According to PBE, rock-salt zirconium nitride in Fm-3m has a unit cell volume of 97.11 Å³, a number of atoms in the cell of 8 and a volume per atom of 12.14 Å³.
At the r²SCAN+rVV10 level, RbRhNpSe3 in P21/m shows a unit cell volume of 348.2 Å³ and a number of formula units Z of 2.
According to r²SCAN, full-Heusler Co2FeSi has a unit cell volume (16 atoms) of 175.7 Å³ and a volume per atom of 10.98 Å³.
According to PET-OMAD-S (machine-learned potential), SrPdSb in P63/mmc has a unit cell volume of 159.5 Å³ and a number of formula units Z of 2.
At the PET-OMAD-S (machine-learned potential) level, Ga2In3BAsSb5 in Pmm2 shows a unit cell volume (12 atoms) of 339.3 Å³ and a volume per atom of 28.27 Å³.
According to PBE, NbTi3O8 in C222 has a unit cell volume of 290.8 Å³, a number of atoms in the cell of 24 and a volume per atom of 12.12 Å³.
At the SevenNet-0+D3(BJ) (machine-learned potential) level, YAgSe2 in P-421m shows a unit cell volume of 191.6 Å³, a number of atoms in the cell of 8 and a volume per atom of 23.94 Å³.
At the PBE+D3(BJ) level, ordered W0.25Mo0.75S1.75Se0.25 in P3m1 shows a unit cell volume of 211.1 Å³ and a number of atoms in the cell of 12.
According to PET-OMat-S (machine-learned potential), Sr2ZrPbO6 in P4/mmm has a unit cell volume (Z = 1) of 150.7 Å³.
At the TPSS level, Zr3In in P63/mmc shows a unit cell volume (8 atoms) of 177.0 Å³ and a volume per atom of 22.12 Å³.
At the vdW-DF-cx level, CaInBr3 in Cmcm shows a unit cell volume of 627.6 Å³ and a number of formula units Z of 4.
At the PET-OMAD-S (machine-learned potential) level, NaCu2LaP2 in P-3m1 shows a unit cell volume of 111.9 Å³, a number of atoms in the cell of 6 and a volume per atom of 18.64 Å³.
At the MACE-MPA-0 (machine-learned potential) level, InTi2N MAX phase shows a unit cell volume of 116.9 Å³, a number of formula units Z of 2 and a volume per atom of 14.61 Å³.
According to HSE06, BeTe in F-43m has a unit cell volume of 178.9 Å³ and a number of formula units Z of 4.
At the HSE06 level, Tl2HSCl in P4mm shows a unit cell volume of 133.5 Å³ and a number of atoms in the cell of 5.
At the PBEsol level, CsRbTe in P4/nmm shows a unit cell volume of 319.9 Å³ and a number of formula units Z of 2.